Simulation summary

r2SCAN+SOC predicts that electrons as charge carriers in BaMg<sub>4</sub>Ge<sub>3</sub> (P4/mmm, #123) (remark: The undoped crystal's own electrons and holes change the coefficient by 10 μV/K or more up to 10²⁰ per cm³ at 300 K, up to 10²⁰ at 600 K and up to 10²⁰ at 900 K, and the second set's often at heavier doping and lower temperature too. Those values, of which some even have their sign reversed, hang on the overlap, and on giving electrons and holes the same relaxation time. r2SCAN can close a real gap. HSE06 gives these bands no gap) has a highest power factor over relaxation time (600 K) of 14 ×10¹⁰ W/(m K² s) and a highest power factor over relaxation time (900 K) of 26 ×10¹⁰ W/(m K² s). HSE06+SOC gives electrons as charge carriers in Sr<sub>4</sub>SbPO (I4mm, #107) a highest power factor over relaxation time (300 K) of 2.6 ×10¹⁰ W/(m K² s), a highest power factor over relaxation time (600 K) of 7.1 ×10¹⁰ W/(m K² s) and a highest power factor over relaxation time (900 K) of 13 ×10¹⁰ W/(m K² s). r2SCAN+SOC gives electrons as charge carriers in Ba<sub>6</sub>Y<sub>2</sub>W<sub>3</sub>O<sub>18</sub> (R-3m, #166) a highest power factor over relaxation time (300 K) of 18 ×10¹⁰ W/(m K² s), a highest power factor over relaxation time (600 K) of 21 ×10¹⁰ W/(m K² s) and a highest power factor over relaxation time (900 K) of 21 ×10¹⁰ W/(m K² s). HSE06+SOC predicts that hole-type charge carriers in defect chalcopyrite cadmium indium telluride (I-4, #82) has a highest power factor over relaxation time (with a coefficient of at least 100 microvolt per K, 300 K) of 5.7 ×10¹⁰ W/(m K² s). r2SCAN+SOC gives holes in InRhO3 (Pnma) (remark: The undoped crystal's own electrons and holes change the coefficient by 10 μV/K or more up to 10¹⁹ per cm³ at 900 K, and the second set's often at heavier doping and lower temperature too. Those values, of which some even have their sign reversed, hang on the gap, and on giving electrons and holes the same relaxation time. r2SCAN usually makes a gap too narrow. HSE06 gives these bands a gap of 2.17 eV) a highest power factor over relaxation time (300 K) of 22 ×10¹⁰ W/(m K² s), a highest power factor over relaxation time (600 K) of 38 ×10¹⁰ W/(m K² s) and a highest power factor over relaxation time (900 K) of 44 ×10¹⁰ W/(m K² s). r2SCAN+SOC gives hole-type charge carriers in LaMg<sub>3</sub>Sb<sub>3</sub> (R-3, #148) (remark: The undoped crystal's own electrons and holes change the coefficient by 10 μV/K or more up to 10¹⁸ per cm³ at 900 K, and the second set's often at heavier doping and lower temperature too. Those values hang on the gap, and on giving electrons and holes the same relaxation time. r2SCAN usually makes a gap too narrow. HSE06 gives these bands a gap of 0.97 eV) a highest power factor over relaxation time (with a coefficient of at least 100 microvolt per K, 300 K) of 3.1 ×10¹⁰ W/(m K² s). HSE06+SOC gives holes in open-framework Si (Si24) (Cmcm) a highest power factor over relaxation time (300 K) of 4.5 ×10¹⁰ W/(m K² s), a highest power factor over relaxation time (600 K) of 12 ×10¹⁰ W/(m K² s) and a highest power factor over relaxation time (900 K) of 20 ×10¹⁰ W/(m K² s). r2SCAN+SOC predicts that hole-type charge carriers in SrAlO(BO<sub>3</sub>) (Pccn, #56) (remark: The holes are so heavy that they may hop rather than move in bands, which the calculation assumes) has a highest power factor over relaxation time (600 K) of 8.6 ×10¹⁰ W/(m K² s) and a highest power factor over relaxation time (900 K) of 7.5 ×10¹⁰ W/(m K² s). r2SCAN+SOC predicts that holes in MgAs2 (I4122) has a highest power factor over relaxation time (with a coefficient of at least 100 microvolt per K, 300 K) of 2.7 ×10¹⁰ W/(m K² s) and a highest power factor over relaxation time (with a coefficient of at least 100 microvolt per K, 600 K) of 8.5 ×10¹⁰ W/(m K² s). HSE06+SOC gives hole-type charge carriers in ScAuGe (P6<sub>3</sub>mc, #186) a highest power factor over relaxation time (300 K) of 1.2 ×10¹⁰ W/(m K² s), a highest power factor over relaxation time (600 K) of 3.7 ×10¹⁰ W/(m K² s) and a highest power factor over relaxation time (900 K) of 9.8 ×10¹⁰ W/(m K² s). hybrid DFT (HSE06) gives holes in TmP5 (P21/m) a highest power factor over relaxation time (with a coefficient of at least 100 microvolt per K, 300 K) of 3.3 ×10¹⁰ W/(m K² s) and a highest power factor over relaxation time (with a coefficient of at least 100 microvolt per K, 600 K) of 15 ×10¹⁰ W/(m K² s). r2SCAN+SOC gives electrons in Cs3B6H12S4Br (P63mc) a highest power factor over relaxation time (300 K) of 16 ×10¹⁰ W/(m K² s), a highest power factor over relaxation time (600 K) of 27 ×10¹⁰ W/(m K² s) and a highest power factor over relaxation time (900 K) of 29 ×10¹⁰ W/(m K² s). r2SCAN+SOC predicts that hole-type charge carriers in lutetium carbodiimide (Lu<sub>2</sub>(CN<sub>2</sub>)<sub>3</sub>) (R-3c, #167) has a highest power factor over relaxation time (300 K) of 25 ×10¹⁰ W/(m K² s), a highest power factor over relaxation time (600 K) of 36 ×10¹⁰ W/(m K² s) and a highest power factor over relaxation time (900 K) of 38 ×10¹⁰ W/(m K² s). r2SCAN+SOC predicts that electrons as charge carriers in La<sub>2</sub>Zn<sub>6</sub>Ge<sub>3</sub> (P-62m, #189) (remark: The undoped crystal's own electrons and holes change the coefficient by 10 μV/K or more up to 10²¹ per cm³ at 300 K, up to 10²¹ at 600 K and up to 10²¹ at 900 K, and the second set's often at heavier doping and lower temperature too. Those values hang on the overlap, and on giving electrons and holes the same relaxation time. r2SCAN can close a real gap. HSE06 gives these bands no gap) has a highest power factor over relaxation time (300 K) of 7.0 ×10¹⁰ W/(m K² s), a highest power factor over relaxation time (600 K) of 15 ×10¹⁰ W/(m K² s) and a highest power factor over relaxation time (900 K) of 19 ×10¹⁰ W/(m K² s). HSE06+SOC gives hole-type charge carriers in BaSrInNbO<sub>6</sub> (F-43m, #216) a highest power factor over relaxation time (300 K) of 36 ×10¹⁰ W/(m K² s), a highest power factor over relaxation time (600 K) of 67 ×10¹⁰ W/(m K² s) and a highest power factor over relaxation time (900 K) of 83 ×10¹⁰ W/(m K² s). r2SCAN+SOC predicts that electrons as charge carriers in cobalt phosphoselenide (CoPSe) (P2<sub>1</sub>/c, #14) (remark: The undoped crystal's own electrons and holes change the coefficient by 10 μV/K or more up to 10¹⁸ per cm³ at 300 K, up to 10¹⁹ at 600 K and up to 10²⁰ at 900 K, and the second set's often at heavier doping and lower temperature too. Those values, of which some even have their sign reversed, hang on the gap, and on giving electrons and holes the same relaxation time. r2SCAN usually makes a gap too narrow. HSE06 gives these bands a gap of 0.92 eV) has a highest power factor over relaxation time (300 K) of 10 ×10¹⁰ W/(m K² s), a highest power factor over relaxation time (600 K) of 38 ×10¹⁰ W/(m K² s) and a highest power factor over relaxation time (900 K) of 65 ×10¹⁰ W/(m K² s). HSE06+SOC predicts that holes in ScSb3S6 (P21/m) has a highest power factor over relaxation time (300 K) of 5.4 ×10¹⁰ W/(m K² s), a highest power factor over relaxation time (600 K) of 10 ×10¹⁰ W/(m K² s) and a highest power factor over relaxation time (900 K) of 13 ×10¹⁰ W/(m K² s). HSE06+SOC gives electrons as charge carriers in CuZn<sub>3</sub>InS<sub>5</sub> (P1, #1) a highest power factor over relaxation time (300 K) of 1.8 ×10¹⁰ W/(m K² s), a highest power factor over relaxation time (600 K) of 4.9 ×10¹⁰ W/(m K² s) and a highest power factor over relaxation time (900 K) of 8.4 ×10¹⁰ W/(m K² s). r2SCAN+SOC predicts that electrons in Ge5Te4S (Imm2) (remark: The undoped crystal's own electrons and holes change the coefficient by 10 μV/K or more up to 10¹⁹ per cm³ at 600 K and up to 10²⁰ at 900 K, and the second set's often at heavier doping and lower temperature too. Those values, of which some even have their sign reversed, hang on the gap, and on giving electrons and holes the same relaxation time. r2SCAN usually makes a gap too narrow. HSE06 gives these bands a gap of 0.47 eV) has a highest power factor over relaxation time (300 K) of 19 ×10¹⁰ W/(m K² s), a highest power factor over relaxation time (600 K) of 70 ×10¹⁰ W/(m K² s) and a highest power factor over relaxation time (900 K) of 140 ×10¹⁰ W/(m K² s). r2SCAN+SOC predicts that electrons in Li4NH (I41/a) has a highest power factor over relaxation time (300 K) of 19 ×10¹⁰ W/(m K² s), a highest power factor over relaxation time (600 K) of 43 ×10¹⁰ W/(m K² s) and a highest power factor over relaxation time (900 K) of 67 ×10¹⁰ W/(m K² s). r2SCAN+SOC predicts that holes in BiInTe3 (P21/m) (remark: The undoped crystal's own electrons and holes change the coefficient by 10 μV/K or more up to 10¹⁹ per cm³ at 300 K, up to 10²⁰ at 600 K and up to 10²⁰ at 900 K, and the second set's often at heavier doping and lower temperature too. Those values, of which some even have their sign reversed, hang on the gap, and on giving electrons and holes the same relaxation time. r2SCAN usually makes a gap too narrow. HSE06 gives these bands a gap of 0.24 eV) has a highest power factor over relaxation time (300 K) of 11 ×10¹⁰ W/(m K² s), a highest power factor over relaxation time (600 K) of 15 ×10¹⁰ W/(m K² s) and a highest power factor over relaxation time (900 K) of 27 ×10¹⁰ W/(m K² s). HSE06+SOC predicts that electrons as charge carriers in Ba<sub>7</sub>Bi<sub>4</sub>O (C2/m, #12) has a highest power factor over relaxation time (300 K) of 9.7 ×10¹⁰ W/(m K² s), a highest power factor over relaxation time (600 K) of 18 ×10¹⁰ W/(m K² s) and a highest power factor over relaxation time (900 K) of 22 ×10¹⁰ W/(m K² s). HSE06+SOC gives electrons in BaBiO2Cl (Cmcm) a highest power factor over relaxation time (300 K) of 11 ×10¹⁰ W/(m K² s), a highest power factor over relaxation time (600 K) of 23 ×10¹⁰ W/(m K² s) and a highest power factor over relaxation time (900 K) of 32 ×10¹⁰ W/(m K² s). HSE06+SOC gives holes in Zn3InGaO6 (R3m) a highest power factor over relaxation time (300 K) of 8.1 ×10¹⁰ W/(m K² s), a highest power factor over relaxation time (600 K) of 15 ×10¹⁰ W/(m K² s) and a highest power factor over relaxation time (900 K) of 24 ×10¹⁰ W/(m K² s).